r²SCAN predicts that YScSi2O4N2 in Pbca has a bulk modulus B of 155 GPa.
r²SCAN predicts that Y3ZnGa2 in I4/mmm ((001) plane strained biaxially by -3%) has a lattice strain Δd/d_0 of the (001) planes of 3.918 %.
HSE gives fluorine incorporated on the nitrogen sublattice in gallium nitride a metastable (1+/2+) defect level above the top of the valence band of 2.89 eV, a metastable (1+/2+) defect level below the bottom of the conduction band of 0.31 eV, a metastable (0/1+) defect level above the top of the valence band of 2.48 eV and a metastable (0/1+) defect level below the bottom of the conduction band of 0.72 eV.
r2SCAN with HSE06 band edges gives S vacancy in CaHfS3 in Pnma (site 4c at 0.47 0.25 0.62) (remark: further charges may be stable) a number of unpaired electrons in the +2 charge state of 0.00 and a number of unpaired electrons in the +1 charge state of 1.
r2SCAN+D4 gives ScSb3Te6 in R-3m a ρ_calc of 5.98 g/cm³ and a formation energy with respect to competing phases of 7 meV per atom.
r2SCAN+rVV10 gives Cs2NaTl3Br6 in C2/m a V_zz at the Cs nucleus of 2.06 ×10²¹ V/m², a Cs quadrupolar asymmetry parameter η_Q of 0.80, a Cs NQCC (absolute value) of 0.171 MHz, a highest ν_NQR(Cs) of 0.034 MHz, a V_zz at the Na nucleus of 0.42 ×10²¹ V/m² and a Na quadrupolar asymmetry parameter η_Q of 0.59.
r²SCAN predicts that Ca10(PO4)6Se in P-3 has a frequency of the most intense Raman mode of 950 cm^-1, an area fraction of the most intense Raman line in per cent of 36, a differential Raman cross section per unit volume of the strongest line of 51 ×10⁻⁹ per cm per sr, a Raman efficiency summed over all modes of 140 ×10⁻⁹ per cm per sr and a Tr(ε_∞)/3 of 2.98.
r²SCAN gives Fe4Pt5 in I4/mmm a volume of 14 Å3/atom.
r²SCAN predicts that Pd2CuIn in P4/mmm ((110) plane strained biaxially by +2%, remaining dimensions unchanged) has an average distance from each atom to its closest neighbor of 2.786 Å, a minimum first-shell distance around Pd of 2.786 Å and a maximum distance from Pd to its first-shell neighbors of 2.930 Å.
r²SCAN predicts that kappa-aluminum fluoride has a hole eff. mass (ab plane) of 7.6 m_0 and a c-axis hole effective mass of 1.8 m_0.
AM05 predicts that a neutral In interstitial in InGa4AlSb6 in P2 (24-atom cell, from the pure elements) (remark: doubtful: it includes the strain energy of another functional's geometry) has an energy of formation of 1.9 eV.
r²SCAN gives GeSi7 in R3m a formation energy per atom of 0.0 eV atom⁻¹.
r²SCAN predicts that FeCoAl12 in Amm2 has a T_c (μ* = 0.10) of 0.56 K and a T_c (μ* = 0.16) of 0.00 K.
r²SCAN predicts that HfV6P4 in P-6m2 has a formation energy per atom of -0.9 eV atom⁻¹.
r2SCAN+rVV10 predicts that Ba2Sr2Pt in C2/m has an elastic stiffness constant C44 of 8.0 GPa, an elastic stiffness constant C55 of 2.7 GPa, an elastic stiffness constant C66 of 8.2 GPa, an elastic stiffness constant C15 of 3.3 GPa, an elastic stiffness constant C25 of -3.3 GPa and an elastic stiffness constant C35 of 0.6 GPa.
r²SCAN gives Sr4BeAl7O3(BO3)8F in R3 a volume of 14 Å3/atom.
r²SCAN gives MnCoAlSi in Pmmm a product of resistivity and electron mean free path along the least favourable axis of 14.0 ×10⁻¹⁶ Ω m² and a degree of transport spin polarisation of -35 %.
r2SCAN+U predicts that Na3Ca2MoO6 in C2/m has a Néel temperature T_N of 5.2 K, a T_MF of 7.8 K, an asymptotic Curie temperature of -1.9 K, a bandwidth of the spin-wave dispersion of 5.6 meV, a speed of the fastest magnons of 2.6 km/s and a smallest spin wave velocity of 0.66 km/s.
SevenNet-l3i5 (machine-learned potential) predicts that Sr2NiCuSb2 in P-6m2 has a lowest ω_opt(Γ) (< 0 if imaginary) of 45.41 cm^-1.
r²SCAN gives La3MgSn12 in P4/mmm an electron occupation of the 5d subshell per lanthanum atom of 2.4, a DOS-weighted average of E − E_F over occupied La 5d states of -2.91 eV, an electron occupation of the 4f subshell per lanthanum atom of 0.2, a DOS-weighted average of E − E_F over occupied La 4f states of -1.25 eV, an electron occupation of the 5s subshell per tin atom of 1.6 and a DOS-weighted average of E − E_F over occupied Sn 5s states of -6.99 eV.
r2SCAN+U predicts that La3Mo2O10 in P1 has an elastic stiffness constant C11 of 189 GPa, an elastic stiffness constant C12 of 78.2 GPa, an elastic stiffness constant C13 of 67.1 GPa, an elastic stiffness constant C22 of 177 GPa, an elastic stiffness constant C23 of 50.8 GPa and an elastic stiffness constant C33 of 146 GPa.
r²SCAN gives Sc4PNS2 in P2/m a Sc–N nearest-neighbor distance of 2.31 Å, a Sc–P nearest-neighbor distance of 2.52 Å and a Sc–S nearest-neighbor distance of 2.58 Å.
r2SCAN+rVV10 gives amorphous Si0.78Y0.22O0.37N1.01 (remark: a learned potential made the glass; this method failed its lab check; its conductivities tend to be low) a thermal conductivity (Allen-Feldman, 600 K) of 1.23 W/(m K).
GGA-PBEsol predicts that MnPd11 in Immm ((110)-layered antiferromagnetic order) has a volume of 14 Å3/atom.